Calculated properties

We ran r²SCAN on monoclinic AlRuO3 (C2/c, No. 15) and found that its total magnetic moment is 0.00 μB/formula unit. When trigonal Rh5Mn (P-3m1, No. 164) is calculated with HSE06 (remark: another spin order may be lower), the total magnetic moment is 3.91 μB/formula unit. We ran r2SCAN+rVV10 on rhombohedral In3Te2Se2 (R-3m, No. 166) and found that its total magnetic moment is 0.00 μB/formula unit. We ran r2SCAN+U on rhombohedral HgNi2O3 (R-3m, No. 166) and found that its total magnetic moment is 0.00 μB/formula unit. We ran r²SCAN on La4Zn3O9 (P21/c) and found that its total magnetic moment is 0.00 μB/formula unit. When trigonal VW2MoS8 (P3m1, No. 156) is calculated with rSCAN (remark: another spin order may be lower), the total magnetic moment is 0.96 μB/formula unit. We ran r2SCAN+rVV10 on rhombohedral VBr3 (R-3, No. 148) and found that its total magnetic moment is 0.00 μB/formula unit. When trigonal MgZn2P2 (P-3m1, No. 164) is calculated with r2SCAN+rVV10, the total magnetic moment is 0.00 μB/formula unit. We ran r²SCAN on rhombohedral CoNi2Cu2 (R-3m, No. 166) (remark: other calculations of this phase find no net moment) and found that its total magnetic moment is 3.09 μB/formula unit. We ran r²SCAN on orthorhombic VAsSiO (Pmma, No. 51) (remark: another spin order may be lower) and found that its total magnetic moment is 2.10 μB/formula unit. When orthorhombic K2Zn5As4 (Cmcm, No. 63) is calculated with r²SCAN, the total magnetic moment is 0.00 μB/formula unit. We ran r²SCAN on orthorhombic Y2Ni (Pnma, No. 62) and found that its total magnetic moment is 0.00 μB/formula unit. We ran HSE06 on Sr2PtTiO5 (Pmm2) and found that its total magnetic moment is 0.00 μB/formula unit. When hexagonal Fe2SnSi (P-6m2, No. 187) is calculated with LDA (remark: another spin order may be lower), the total magnetic moment is 2.40 μB/formula unit. When cubic EuInF6 (Fm-3m, No. 225) is calculated with r²SCAN, the total magnetic moment is 6.0 μB/formula unit. We ran r2SCAN+rVV10 on monoclinic B3O4F (Pc, No. 7) and found that its total magnetic moment is 0.00 μB/formula unit. When MoO(OH) (I4/m) is calculated with r2SCAN+U, the total magnetic moment is 0.00 μB/formula unit. We ran LDA on WReSe4 (P-6m2) and found that its total magnetic moment is 0.00 μB/formula unit. We ran r2SCAN+rVV10 on Rb3Zr2I7 (Amm2) and found that its total magnetic moment is 0.67 μB/formula unit. When monoclinic LaC7 (C2/m, No. 12) is calculated with r2SCAN+D4, the total magnetic moment is 0.00 μB/formula unit. When tetragonal LiInSe2 (P-4m2, No. 115) is calculated with r²SCAN, the total magnetic moment is 0.00 μB/formula unit. When hexagonal ScNi5 (P6/mmm, No. 191) is calculated with r²SCAN, the total magnetic moment is 1.91 μB/formula unit. When cubic Na2Pd6B (Fm-3m, No. 225) is calculated with r²SCAN, the total magnetic moment is 0.00 μB/formula unit. We ran r2SCAN+rVV10 on chalcopyrite AgAlTe2 and found that its total magnetic moment is 0.00 μB/formula unit. We ran r2SCAN+rVV10 on tetragonal CdBeSe2 (I-42d, No. 122) and found that its total magnetic moment is 0.00 μB/formula unit. We ran r²SCAN on BeMnO2 (I-42d) and found that its total magnetic moment is 0.00 μB/formula unit. When monoclinic Co2(AsO4)Cl (P21/m, No. 11) is calculated with r²SCAN, the total magnetic moment is 0.00 μB/formula unit. We ran HSE06 on tetragonal GdPt5Al2 (I4/mmm, No. 139) (remark: another spin order may be lower) and found that its total magnetic moment is 7.10 μB/formula unit. When Zr2TaSi2 (P4/mbm) is calculated with GGA-PBEsol, the total magnetic moment is 0.00 μB/formula unit. We ran RPBE on T′-Nd2CuO4 (I4/mmm, No. 139) (remark: 4f moments left out) and found that its total magnetic moment is 0.00 μB/formula unit. We ran r²SCAN on orthorhombic Na3AlF6 (Immm, No. 71) and found that its total magnetic moment is 0.00 μB/formula unit. When cubic Li2PtSn (F-43m, No. 216) is calculated with GGA-PBEsol, the total magnetic moment is 0.00 μB/formula unit.